First-principles data

TiCrCuS₄ (P2/m, monoclinic)
functional: r2SCAN meta-GGA
ΔE_hull: 81 meV/atom
cohesive energy per atom: 4.48 eV atom⁻¹
density of states at the Fermi energy: 0.019 per eV per atom
band value of the electronic specific heat coefficient: 0.28 mJ/(mol K²)
crystal density: 4.11 g/cm^3
experiment: TiCrCuS4 (spinel, Fd-3m): density 3.93 g/cm³ (X-ray density)

NiCo₃Zr₂ (R3̄m, rhombohedral)
functional: r2SCAN meta-GGA
ΔE_hull: 36 meV/atom
cohesive energy per atom: 5.30 eV atom⁻¹
density of states at the Fermi energy: 0.86 per eV per atom
band value of the electronic specific heat coefficient: 12.18 mJ/(mol K²)
crystal density: 8.26 g/cm^3

W₂NbTa (P4mm, tetragonal)
functional: PBEsol+DMFT
γ: 5.904 mJ/(mol K²)

V₂BaF₁₂ (Fd3̄, cubic)
functional: a learned potential, harmonic, at constant volume, without any electrons' part, on a structure that the potential relaxed and DFT didn't
MLIP harmonic C_V(298 K): 298 J/(mol K)

MoAgBr₆ (R3̄, rhombohedral)
functional: r2SCAN+U+rVV10
ΔE_hull: 89 meV/atom
density of states at the Fermi energy: 0.62 per eV per atom
band value of the electronic specific heat coefficient: 11.68 mJ/(mol K²)
crystal density: 5.31 g/cm^3

Mo₂LaC₂ (I4/mmm, tetragonal)
functional: PBEsol+DMFT
γ: 7.675 mJ/(mol K²)

AuPt₂Pd₉ (P4/mmm, tetragonal)
functional: r2SCAN meta-GGA
ΔE_hull: 7 meV/atom
cohesive energy per atom: 4.34 eV atom⁻¹
density of states at the Fermi energy: 1.58 per eV per atom
band value of the electronic specific heat coefficient: 44.6 mJ/(mol K²)
crystal density: 14.07 g/cm^3
formation enthalpy with spin-orbit coupling: -0.037 eV atom⁻¹

Pd8Zn2Se (P4/mmm)
functional: r2SCAN meta-GGA
ΔE_hull: 24 meV/atom
cohesive energy per atom: 3.80 eV atom⁻¹
density of states at the Fermi energy: 0.61 per eV per atom
band value of the electronic specific heat coefficient: 15.8 mJ/(mol K²)
crystal density: 10.5 g/cm^3

double perovskite ZrMgLa₂O₆
functional: r2SCAN meta-GGA
isochoric molar heat capacity at 50 K: 34 J/(mol K)
isochoric molar heat capacity at 100 K: 88 J/(mol K)
isochoric molar heat capacity at 200 K: 166 J/(mol K)
isochoric molar heat capacity at 298 K: 202 J/(mol K)
isochoric molar heat capacity at 600 K: 236 J/(mol K)
isochoric molar heat capacity at 1000 K: 244 J/(mol K)

HfGe (Fm3̄m, cubic)
functional: PET-OMAD-S (machine-learned potential)
directionally averaged linear coefficient of thermal expansion (CTE) at 300 K: 8.446 ppm/°C
average Grüneisen parameter at 300 K: 1.513
isobaric heat capacity C_p at T = 300 K: 47.78 J/(mol K)
entropy at 298.15 K: 68.76 J/(mol K)

RuCo₄Sc (F4̄3m, cubic)
functional: r2SCAN meta-GGA
ΔE_hull: 42 meV/atom
cohesive energy per atom: 5.02 eV atom⁻¹
density of states at the Fermi energy: 0.58 per eV per atom
band value of the electronic specific heat coefficient: 8.22 mJ/(mol K²)
crystal density: 8.26 g/cm^3

Ga₃Pd₉Ca₂ (C2/c, monoclinic)
functional: r2SCAN meta-GGA
ΔE_hull: 0.0 meV/atom
cohesive energy per atom: 4.25 eV atom⁻¹
density of states at the Fermi energy: 0.39 per eV per atom
band value of the electronic specific heat coefficient: 12.9 mJ/(mol K²)
crystal density: 8.92 g/cm^3

MgHgSi2As4 (I-4)
functional: r2SCAN, quasi-harmonic to first order, at constant pressure, with the electrons' part, if any
r2SCAN isobaric heat capacity at 300 K: 180.8 J/(mol K)

GaNi₂S₃ (Cc, monoclinic)
functional: PBEsol+DMFT
γ: 21.642 mJ/(mol K²)

GaLa₂SrN (P4/mmm, tetragonal)
functional: r2SCAN+rVV10
ΔE_hull: 54 meV/atom
cohesive energy per atom: 4.51 eV atom⁻¹
density of states at the Fermi energy: 0.53 per eV per atom
band value of the electronic specific heat coefficient: 6.20 mJ/(mol K²)
crystal density: 5.69 g/cm^3

FeCo3 (Pmmn), at 7.5 GPa
functional: PBEsol+DMFT
γ: 42.20 mJ/(mol K²)